First-principles data

Crystal & Space group & Method & Remark & Result \\
\hline
ZrNi$_{4}$P$_{2}$ & P4$_{2}$/mnm, #136 & r2SCAN meta-GGA & - & net magnetic moment 0.00 μB/formula unit \\
PrNi$_{2}$Ge$_{2}$ & I4/mmm, #139 & r2SCAN meta-GGA & 4f moments left out & net magnetic moment 0.00 μB per formula unit \\
SnMoO$_{4}$ & I4$_{1}$md, #109 & DFT (PBEsol) & - & total magnetic moment 1.89 μB per formula unit \\
Pt$_{4}$AuNi$_{5}$ & P4/mmm, #123 & HSEsol & - & total spin moment 6.96 μB per formula unit \\